We ran HSE06 on WTaC2 in P-3m1 and found that its cell volume V is 127.3 Å³, its number of atoms in the cell is 12 and its volume per atom is 10.61 Å³.
We ran r²SCAN+U+rVV10 on MnCl in Pm-3m and found that its volume of the unit cell is 43.00 Å³ and its number of atoms in the cell is 2.
We ran PET-MAD-S 1.6+D3(BJ) (machine-learned potential) on CS<sub>14</sub> in R-3m and found that its unit-cell volume (hexagonal axes) is 1155 Å³, its number of atoms in the cell is 45 and its volume per atom is 25.67 Å³.
When LaAu<sub>2</sub>O<sub>4</sub> in I4<sub>1</sub>/a is calculated with r2SCAN, the unit cell volume is 395.1 Å³ and the number of atoms in the cell is 28.
When Li2MgThS4 in I-42m is calculated with r2SCAN, the cell volume V (16 atoms) is 316.0 Å³.
We ran AM05 on NiPt<sub>2</sub>Ag<sub>3</sub>Bi<sub>6</sub> in R-3 and found that its cell volume V (hexagonal axes, 36 atoms) is 837.4 Å³ and its volume per atom is 23.26 Å³.
We ran r²SCAN+rVV10 on CdVBr6 in C2 and found that its unit-cell volume (Z = 2) is 464.0 Å³.
We ran r2SCAN on CaPdSn2 in Cmcm and found that its cell volume V is 371.8 Å³, its number of formula units Z is 4 and its volume per atom is 23.24 Å³.
We ran PET-OMat-S (machine-learned potential) on Li<sub>2</sub>CN<sub>2</sub> in I4/mmm and found that its unit cell volume is 119.2 Å³, its number of formula units Z is 2 and its volume per atom is 11.92 Å³.
We ran r2SCAN on Li<sub>8</sub>N<sub>2</sub>Po in I4<sub>1</sub>md and found that its cell volume is 539.4 Å³ and its number of formula units Z is 4.
When V<sub>5</sub>Ni<sub>2</sub>Ge in Pmm2 is calculated with r2SCAN, the conventional cell volume (Z = 1) is 99.84 Å³.
We ran EAM (force field) on AgAl<sub>3</sub> in C2/m and found that its unit cell volume (Z = 4) is 266.8 Å³.